DFT results

formula  space group  case  functional  remark  result
C18H17FN2O  P-1  -  r2SCAN+rVV10  -  distance to the convex hull 213 meV per atom; energy of cohesion 5.04 eV/atom; mass density 1.37 g/cm³
MnO8Os2  P-1  -  r2SCAN+rVV10  -  EFG Vzz (Mn) 1.33 ×10²¹ V/m²; magnitude of the Mn quadrupole coupling constant 10.6 MHz; highest ν_NQR(Mn) 3.12 MHz
(001)-oriented AgO24P6Ti4 surface  P-1  Ti (out of TiO2) termination above 2 O (out of TiO2) and O  r²SCAN  -  occupied surface-state energy referenced to the valence band top 0.28 eV; mean of the two principal surface stresses (tension positive) -0.8 N/m
Mg2Ni21P6  Fm-3m  -  r²SCAN  -  CIELAB lightness L* 76; CIE a* 7; color parameter b* 5; metric chroma C*ab 8
NTiZnZr  Cmcm  -  r²SCAN  -  ħω_p (intraband, unscreened) 3.08 eV; lowest principal unscreened plasma frequency 2.37 eV; lowest bulk plasmon energy 15.79 eV; opaque-surface solar absorptance α_sol 45 %; fraction of daylight transmitted by a 10-nm-thick film 23 %; hyperbolic bandwidth 0.00 eV
MoNiRh  Imm2  -  r²SCAN  -  dip position in the reflection spectrum 580 nm; reflectance at the dip minimum 63 %
BaFeO6Pu  P-31c  -  r2SCAN+U  -  size of the spin moment per iron atom with spin-orbit interaction included 3.96 μ_B; size of the spin moment per plutonium atom with spin-orbit interaction included 1.17 μ_B; total spin magnetization with SOC 5.96 μB per formula unit
AuCd2O6Pu  C2/m  -  r2SCAN+U  -  E_VBM − E_VBM(opposite spin) 0.63 eV; onset of opposite-spin states above the bottom of the conduction band 0.58 eV
Si3NbO8  Cmmm  -  WC  -  computed band gap Eg 0.00 eV
Fm-3m Rh(111) on Pm-3m ZrRu(111)  -  -  r2SCAN+rVV10  -  work of separation 4.60 J/m²; shortest nearest-neighbor distance across the interface 2.60 Å; contact potential difference Φ(film) − Φ(substrate) 1.14 eV
Ba4TiAs4  P42/nmc  -  HSE06  -  computed direct band gap 1.29 eV; computed E_gap with SO coupling 1.14 eV
LaMn2NP  Cmcm  -  r²SCAN  -  net magnetic moment μ 0.00 Bohr magnetons per atom
crystalline Zr3Lu–HfSiO4 interface, interfacial oxygen 4.5 nm⁻²  -  -  r2SCAN with HSE06 band edges  a learned potential made the glass; doubtful  p-type barrier height 5.001 eV
O3W  Cmcm  hole carriers  HSE06 + spin-orbit coupling  -  Seebeck coefficient at 300 K and a carrier concentration of 1e+18 cm⁻³ 723 uV/K; Seebeck coefficient at 300 K and a carrier concentration of 1e+19 cm⁻³ 525 uV/K; Seebeck coefficient at 300 K and a carrier concentration of 1e+20 cm⁻³ 326 uV/K; Seebeck coefficient at 300 K and a carrier concentration of 1e+21 cm⁻³ 130 uV/K
(101)-oriented CCo4Fe2Ge2 surface  I4/mmm  8.3 Å thick film  r²SCAN  -  density of states N(E) averaged over approximately EF ± 0.2 eV 0.763 states/eV per atom; electron spin polarization in an energy window around EF -30.74 %; maximum atom-resolved spin moment 2.592 μ_B
La2Ni3Ru  R-3m  -  r²SCAN  -  ε2^inter(3 eV) 20; ε2^inter(5 eV) 9.1
InVO(PO4)  P-1  -  r2SCAN+U  -  electron effective mass at 16° from the a axis 3.4 m_e; effective electron mass along a direction 9° from [010] 10 m_e; electron effective mass at 13° from c* 29 m_e
IrNi8  I4/mmm  -  PBEsol  -  a-axis resistivity at 300 K 5.8 micro-ohm cm; ρ (I ∥ c) at 300 K 5.5 micro-ohm cm
CoO56P6Pb21V7  R3  -  r2SCAN+rVV10  -  cell volume per atom 14.2 Å³/atom
As3B7P2Sb2  R3m  -  r²SCAN  -  mass density 5.011 g/cm³; mean nearest-neighbor separation 2.047 Å; a-axis length 3.434 Å; cell length c 58.97 Å; mean distance d_avg of the 4 nearest atoms from the B site 2.106 Å
BaMo2O8Rb2  R-3m  -  r²SCAN  -  elastic modulus c11 53.0 GPa; elastic modulus c12 27.0 GPa; elastic modulus c13 26.2 GPa; elastic modulus c33 80.2 GPa; elastic modulus c44 15.3 GPa; elastic modulus c14 -0.2 GPa
AlRuSc2  Fm-3m  -  r²SCAN  -  bare plasma frequency ωpl 4.37 eV; √⟨v_F²⟩ 4.90 ×10⁵ m/s; λ × ρ0 12.8 ×10⁻¹⁶ Ω m²
ordered Na0.5Li1.5Si3  Pnma  CB electrons  r2SCAN + spin-orbit coupling  The undoped crystal's own electrons and holes change the coefficient by 10 μV/K or more up to 10¹⁸ per cm³ at 300 K, up to 10¹⁹ at 600 K and up to 10²⁰ at 900 K, and the second set's often at heavier doping and lower temperature too. Those values, of which some even have their sign reversed, hang on the gap, and on giving electrons and holes the same relaxation time. r2SCAN usually makes a gap too narrow. HSE06 gives these bands a gap of 0.47 eV  max. power factor/τ (T = 300 K) 12 ×10¹⁰ W/(m K² s); max. power factor/τ (T = 600 K) 29 ×10¹⁰ W/(m K² s); max. power factor/τ (T = 900 K) 46 ×10¹⁰ W/(m K² s)
(011)-oriented B6Ge2O16Sr3 surface  P-1  O termination above SrO  r²SCAN  -  displacement of surface oxygen atoms away from the middle of the slab -0.05 Å